DFT (r2SCAN) gives CoGa3 (space group P42/mnm) a heat capacity at 50 K and constant volume of 32.4 J/(mol K), a heat capacity at 100 K and constant volume of 63.6 J/(mol K), a heat capacity at 200 K and constant volume of 87.2 J/(mol K), a heat capacity at 298 K and constant volume of 93.6 J/(mol K), a heat capacity at 600 K and constant volume of 98.0 J/(mol K) and a heat capacity at 1000 K and constant volume of 99.2 J/(mol K).
DFT (r2SCAN) gives LaAuO3 (space group P21/m) a heat capacity at 50 K and constant volume of 23.0 J/(mol K), a heat capacity at 100 K and constant volume of 49.0 J/(mol K), a heat capacity at 200 K and constant volume of 83.0 J/(mol K), a heat capacity at 298 K and constant volume of 100.5 J/(mol K), a heat capacity at 600 K and constant volume of 117.5 J/(mol K) and a heat capacity at 1000 K and constant volume of 122.0 J/(mol K).
DFT (r2SCAN) predicts that Cu₂Ba₂O₅ (space group Pna2₁) has a heat capacity at 50 K and constant volume of 45.9 J/(mol K), a heat capacity at 100 K and constant volume of 93.6 J/(mol K), a heat capacity at 200 K and constant volume of 151.2 J/(mol K), a heat capacity at 298 K and constant volume of 180.9 J/(mol K), a heat capacity at 600 K and constant volume of 211.5 J/(mol K) and a heat capacity at 1000 K and constant volume of 219.6 J/(mol K).
r²SCAN+rVV10 gives InBiS₂ (space group R3m) a heat capacity at 50 K and constant volume of 46.8 J/(mol K), a heat capacity at 100 K and constant volume of 75.2 J/(mol K), a heat capacity at 200 K and constant volume of 92.0 J/(mol K), a heat capacity at 298 K and constant volume of 96.0 J/(mol K), a heat capacity at 600 K and constant volume of 98.8 J/(mol K) and a heat capacity at 1000 K and constant volume of 99.6 J/(mol K).